monoclinic Li4Co3FeP4O16 [Pm] | r2SCAN+U | O 2p electron count per atom (filled states): 5.1 | band center ε_2p − E_VBM of occupied O states: -4.75 eV
tetragonal Pd9Nb2Sb [P4/mmm] | r2SCAN meta-GGA | Nb 4d electron count per atom (filled states): 3.9 | DOS-weighted average of E − E_F over occupied Nb 4d states: -3.59 eV | Pd 4d electron count per atom (filled states): 9.2 | DOS-weighted average of E − E_F over occupied Pd 4d states: -3.61 eV | Sb 5s electron count per atom (filled states): 1.6 | DOS-weighted average of E − E_F over occupied Sb 5s states: -9.97 eV
orthorhombic VLa3CaO8 [Cmcm] | r2SCAN meta-GGA | La 5d electron count per atom (filled states): 1.2 | band center ε_5d − E_VBM of occupied La states: -1.90 eV | La 4f electron count per atom (filled states): 0.2 | band center ε_4f − E_VBM of occupied La states: -1.03 eV | V 3d electron count per atom (filled states): 3.0 | band center ε_3d − E_VBM of occupied V states: -3.98 eV
monoclinic Ru2Li3NaO6 [C2/m] | r2SCAN meta-GGA | Ru 4d electron count per atom (filled states): 5.9 | DOS-weighted average of E − E_F over occupied Ru 4d states: -4.11 eV | O 2p electron count per atom (filled states): 5.0 | DOS-weighted average of E − E_F over occupied O 2p states: -4.51 eV
monoclinic Ga3Cu2Ba3 [C2/m] | r2SCAN meta-GGA | Ba 5p electron count per atom (filled states): 6.0 | DOS-weighted average of E − E_F over occupied Ba 5p states: -13.97 eV | Cu 3d electron count per atom (filled states): 9.7 | DOS-weighted average of E − E_F over occupied Cu 3d states: -3.25 eV | Ga 4s electron count per atom (filled states): 1.6 | DOS-weighted average of E − E_F over occupied Ga 4s states: -5.83 eV
MoFeRuZn [F-43m] | r2SCAN meta-GGA | Zn 3d electron count per atom (filled states): 9.9 | DOS-weighted average of E − E_F over occupied Zn 3d states: -7.38 eV
cubic V3TiN4 [Pm-3m] | r2SCAN meta-GGA | Ti 3d electron count per atom (filled states): 2.4 | DOS-weighted average of E − E_F over occupied Ti 3d states: -4.58 eV | V 3d electron count per atom (filled states): 3.4 | DOS-weighted average of E − E_F over occupied V 3d states: -3.16 eV | N 2p electron count per atom (filled states): 4.2 | DOS-weighted average of E − E_F over occupied N 2p states: -5.46 eV
monoclinic Na3VAsO7C [P2_1/m] | r2SCAN+U | V 3d electron count per atom (filled states): 3.5 | band center ε_3d − E_VBM of occupied V states: -0.87 eV | C 2p electron count per atom (filled states): 1.4 | band center ε_2p − E_VBM of occupied C states: -8.81 eV | As 4s electron count per atom (filled states): 0.5 | band center ε_4s − E_VBM of occupied As states: -10.99 eV
Nb4Zn5 [I4/mmm] | r2SCAN meta-GGA | Nb 4d electron count per atom (filled states): 4.6 | DOS-weighted average of E − E_F over occupied Nb 4d states: -1.83 eV | Zn 3d electron count per atom (filled states): 9.9 | DOS-weighted average of E − E_F over occupied Zn 3d states: -7.19 eV
tetragonal IrRhMn2Ti2Si2 [P-4m2] | r2SCAN meta-GGA | Ti 3d electron count per atom (filled states): 2.9 | band center ε_3d − E_VBM of occupied Ti states: -2.87 eV | Mn 3d electron count per atom (filled states): 6.2 | band center ε_3d − E_VBM of occupied Mn states: -1.43 eV | Rh 4d electron count per atom (filled states): 8.3 | band center ε_4d − E_VBM of occupied Rh states: -4.04 eV
monoclinic OsLaSr2O6 [P2_1/c] | r2SCAN meta-GGA | La 5d electron count per atom (filled states): 1.3 | band center ε_5d − E_VBM of occupied La states: -3.73 eV | La 4f electron count per atom (filled states): 0.3 | band center ε_4f − E_VBM of occupied La states: -2.70 eV | Os 5d electron count per atom (filled states): 5.2 | band center ε_5d − E_VBM of occupied Os states: -4.28 eV
orthorhombic Zn2NCl [Pna2_1] | r2SCAN meta-GGA | Zn 3d electron count per atom (filled states): 9.9 | band center ε_3d − E_VBM of occupied Zn states: -5.38 eV | N 2p electron count per atom (filled states): 4.9 | band center ε_2p − E_VBM of occupied N states: -2.27 eV | Cl 3p electron count per atom (filled states): 5.7 | band center ε_3p − E_VBM of occupied Cl states: -2.61 eV
tetragonal Au5Sr2Ge [I4mm] | r2SCAN meta-GGA | Au 5d electron count per atom (filled states): 9.8 | DOS-weighted average of E − E_F over occupied Au 5d states: -4.62 eV | Ge 4s electron count per atom (filled states): 1.6 | DOS-weighted average of E − E_F over occupied Ge 4s states: -9.14 eV | Ge 4p electron count per atom (filled states): 3.3 | DOS-weighted average of E − E_F over occupied Ge 4p states: -3.69 eV
hexagonal In3Ni2Ti3 [P-62m] | r2SCAN meta-GGA | In 5p electron count per atom (filled states): 2.5 | DOS-weighted average of E − E_F over occupied In 5p states: -3.18 eV
orthorhombic CoTi3C [Cmcm] | r2SCAN meta-GGA | Ti 3d electron count per atom (filled states): 2.8 | DOS-weighted average of E − E_F over occupied Ti 3d states: -1.85 eV | Co 3d electron count per atom (filled states): 7.8 | DOS-weighted average of E − E_F over occupied Co 3d states: -2.04 eV | C 2p electron count per atom (filled states): 3.4 | DOS-weighted average of E − E_F over occupied C 2p states: -3.24 eV
tetragonal Co2BaGeAs [I4mm] | r2SCAN meta-GGA | Ba 5p electron count per atom (filled states): 6.0 | DOS-weighted average of E − E_F over occupied Ba 5p states: -13.97 eV | Co 3d electron count per atom (filled states): 8.0 | DOS-weighted average of E − E_F over occupied Co 3d states: -2.02 eV | Ge 4s electron count per atom (filled states): 1.6 | DOS-weighted average of E − E_F over occupied Ge 4s states: -8.93 eV
orthorhombic Sn4Au4Sc3 [Immm] | r2SCAN meta-GGA | Sn 5p electron count per atom (filled states): 3.2 | DOS-weighted average of E − E_F over occupied Sn 5p states: -3.43 eV
cubic Pd3Co [Pm-3m] | r2SCAN meta-GGA | Co 3d electron count per atom (filled states): 7.5 | DOS-weighted average of E − E_F over occupied Co 3d states: -2.63 eV | Pd 4d electron count per atom (filled states): 9.3
ScZrAu2 [Pm] | r2SCAN meta-GGA | Sc 3d electron count per atom (filled states): 1.8 | DOS-weighted average of E − E_F over occupied Sc 3d states: -2.34 eV | Zr 4d electron count per atom (filled states): 3.1 | DOS-weighted average of E − E_F over occupied Zr 4d states: -2.40 eV | Au 5d electron count per atom (filled states): 9.5 | DOS-weighted average of E − E_F over occupied Au 5d states: -5.51 eV
monoclinic CuAgGeSe3 [Cc] | r2SCAN meta-GGA | Ag 4d electron count per atom (filled states): 9.8 | band center ε_4d − E_VBM of occupied Ag states: -3.80 eV | Cu 3d electron count per atom (filled states): 9.8 | band center ε_3d − E_VBM of occupied Cu states: -2.02 eV | Ge 4s electron count per atom (filled states): 1.4 | band center ε_4s − E_VBM of occupied Ge states: -10.02 eV
monoclinic VPaPbO5 [C2/c] | r2SCAN meta-GGA | Pa 5f electron count per atom (filled states): 1.5 | band center ε_5f − E_VBM of occupied Pa states: -4.48 eV | V 3d electron count per atom (filled states): 3.2 | band center ε_3d − E_VBM of occupied V states: -2.87 eV | O 2p electron count per atom (filled states): 4.8 | band center ε_2p − E_VBM of occupied O states: -4.87 eV
monoclinic InPd8Te2 [C2/m] | r2SCAN meta-GGA | Te 5s electron count per atom (filled states): 1.7 | DOS-weighted average of E − E_F over occupied Te 5s states: -12.42 eV | Te 5p electron count per atom (filled states): 3.9 | DOS-weighted average of E − E_F over occupied Te 5p states: -4.78 eV
hexagonal ZnPdZr [P-62m] | r2SCAN meta-GGA | Zr 4d electron count per atom (filled states): 3.2 | DOS-weighted average of E − E_F over occupied Zr 4d states: -2.23 eV | Pd 4d electron count per atom (filled states): 9.3 | DOS-weighted average of E − E_F over occupied Pd 4d states: -3.89 eV | Zn 3d electron count per atom (filled states): 9.9 | DOS-weighted average of E − E_F over occupied Zn 3d states: -7.25 eV
orthorhombic GaGeBr [Cmcm] | r2SCAN+rVV10 | Ga 4s electron count per atom (filled states): 1.1 | band center ε_4s − E_VBM of occupied Ga states: -7.03 eV | Ga 4p electron count per atom (filled states): 1.6 | Ge 4s electron count per atom (filled states): 1.2 | band center ε_4s − E_VBM of occupied Ge states: -9.16 eV | Ge 4p electron count per atom (filled states): 2.8